DFT results

[r2SCAN+rVV10] LiCo2InS4 in P-3m1: unit-cell volume = 147.0 Å³, number of atoms in the cell = 8, volume per atom = 18.38 Å³
[DFT (r2SCAN)] Zr3Ru2NiGa3 in P-62m: volume of the unit cell = 147.7 Å³, number of formula units Z = 1, volume per atom = 16.42 Å³
[DFT (r2SCAN)] Fe3Ir2Ga in Immm: unit cell volume (Z = 4) = 314.4 Å³, volume per atom = 13.10 Å³
[DFT (PBEsol)] CdZn5 in P-62m: unit-cell volume (Z = 1) = 91.55 Å³, volume per atom = 15.26 Å³